First-principles data

formula; space group; theory; result
monoclinic gallium germanide (Ga₅Ge₃); Pm, monoclinic; r²SCAN; "unit cell volume 1668 Å³; number of atoms in the cell 80; volume per atom 20.85 Å³"
tetragonal barium iridium oxide (Ba₂IrO₄); I4/mmm, tetragonal; DFT-LDA; unit cell volume (14 atoms) 203.4 Å³
InAl3O6; R3; GGA-PBEsol; "unit cell volume (hexagonal axes) 284.1 Å³; number of atoms in the cell 30"
hexagonal cadmium oxide (CdO); P6₃/mmc, hexagonal; HSE; "unit cell volume (4 atoms) 61.33 Å³; volume per atom 15.33 Å³"
hexagonal Se₃TeTi₄; P6̄m2, hexagonal; PBE+U; "unit cell volume 151.1 Å³; number of formula units Z 1"
rhombohedral Zr₂V₃Ir intermetallic; R3̄m, rhombohedral; HSE; "unit cell volume (hexagonal axes) 293.5 Å³; number of atoms in the cell 18"
ThCoZn4; Cmcm; r²SCAN; unit cell volume (24 atoms) 412.4 Å³
trigonal cesium nickel iridium bromide (CsNiIrBr₆); P312, trigonal; r²SCAN+U+rVV10; unit cell volume (9 atoms) 298.6 Å³
monoclinic indium gallium aluminum arsenide (In₃GaAl₂As₆); Pm, monoclinic; PET-OMat-S (machine-learned potential); unit cell volume (Z = 1) 318.1 Å³
PdCd; Pm-3m; r²SCAN; "unit cell volume 33.90 Å³; number of atoms in the cell 2"
tetragonal FeRuPt₂ intermetallic; I4/mmm, tetragonal; r²SCAN; "unit cell volume 113.6 Å³; number of formula units Z 2"
tetragonal cesium rubidium gold chloride (CsRbAu₂Cl₆); I4̄m2, tetragonal; r²SCAN+D3; "unit cell volume 578.2 Å³; number of atoms in the cell 20"